Calculated properties

## CaCuP (calcium copper phosphide) (#38)
HSE03 results
conventional cell volume: 113.1 Å³
number of atoms in the cell: 6

## In₃AsS₃ (#11)
r²SCAN results
conventional cell volume: 325.3 Å³
number of formula units Z: 2

## Cs2AgSbF6 (Fm-3m)
r²SCAN results
conventional cell volume: 794.4 Å³
number of atoms in the cell: 40

## CdHg₃Mg₄S₂Se₆ (#8)
PET-OMAD-S (machine-learned potential) results
conventional cell volume (32 atoms): 847.4 Å³

## CoGeNi₂Si₄ (#25)
GGA-PBEsol results
conventional cell volume (8 atoms): 101.5 Å³

## C₄₆H₄₄N₆Se₂ (#2)
r2SCAN+D3(BJ) results
conventional cell volume: 947.3 Å³
number of atoms in the cell: 98

## Sr₂₄Ca₇ZnO₃₂ (strontium calcium zinc oxide) (#160)
PBE0 results
conventional cell volume (hexagonal axes): 3149 Å³
number of formula units Z: 3

## W₂S₃Te (#44)
PBE+D3(BJ) results
conventional cell volume: 464.4 Å³
number of formula units Z: 4

## SrCa₂Se₃ (strontium calcium selenide) (#164)
PET-OMat-S (machine-learned potential) results
conventional cell volume (Z = 1): 168.5 Å³

## Sr3La2As4 (C2/m)
r²SCAN results
conventional cell volume (Z = 12): 3842 Å³
volume per atom: 35.57 Å³

## NiAs-type PtSn (#194)
rVV10 results
conventional cell volume: 86.32 Å³
number of atoms in the cell: 4
volume per atom: 21.58 Å³

## HfW₂TiO₈ (hafnium tungsten titanium oxide) (#47)
PET-OMat-S (machine-learned potential) results
remark: doubtful: it relaxed to a cell whose proportions differ from the given one's by over 8%
conventional cell volume: 145.0 Å³
number of formula units Z: 1

## RbMgAuTe₂ (rubidium magnesium gold telluride) (#119)
GGA-PBEsol results
conventional cell volume: 300.3 Å³
number of atoms in the cell: 10

## Ni3PtCu12 (Im-3m)
r²SCAN results
conventional cell volume (Z = 2): 369.2 Å³
volume per atom: 11.54 Å³

## LaB3O6 (C2)
GGA-PBE results
conventional cell volume: 240.7 Å³
number of atoms in the cell: 20

## Pd₂Ni₃ intermetallic (#12)
EAM (force field) results
conventional cell volume: 127.2 Å³
number of atoms in the cell: 10

## BaSr₂SnN (barium strontium tin nitride) (#123)
MACE-MPA-0 (machine-learned potential) results
conventional cell volume: 159.6 Å³
number of formula units Z: 1
volume per atom: 31.91 Å³

## silver aluminum sulfide (AgAlS₂) (#33)
PET-MAD-S 1.6 (machine-learned potential) results
conventional cell volume (Z = 4): 341.9 Å³

## Sr3SnO5 (I4/mcm)
r2SCAN+rVV10 results
conventional cell volume: 563.8 Å³
number of formula units Z: 4
volume per atom: 15.66 Å³

## NiAuMg2 (P4/mmm)
GGA-PBE results
conventional cell volume: 64.81 Å³
number of formula units Z: 1

## CoFeO(AsO₄) (#15)
PBE+U results
conventional cell volume: 394.6 Å³
number of formula units Z: 4

## IrRh₂Co₂Cu₃ intermetallic (#69)
GGA-PBEsol results
conventional cell volume (32 atoms): 390.1 Å³

## RbKCd₂As₂ (rubidium potassium cadmium arsenide) (#12)
PET-OMAD-S (machine-learned potential) results
conventional cell volume: 366.0 Å³
number of formula units Z: 2

## Tl₂Pd₃Se₄ (thallium palladium selenide) (#69)
HSE results
conventional cell volume (Z = 4): 907.5 Å³